{"compound": "monoclinic BiInO4H2", "space_group": "Cm, no. 8", "method": "r²SCAN+rVV10", "total spin moment per formula unit [μB]": 0.00}
{"compound": "tetragonal IrFeSc4CsTe2", "space_group": "P4/mmm, no. 123", "method": "r²SCAN", "net moment per formula unit [μB]": 0.94}
{"compound": "schreibersite (Fe3P)", "method": "vdW-DF-cx", "net magnetic moment per formula unit [μB]": 5.39}
{"compound": "tetragonal BeAg2SiO4", "space_group": "I-4, no. 82", "method": "r²SCAN", "net moment [μB/formula unit]": 0.00}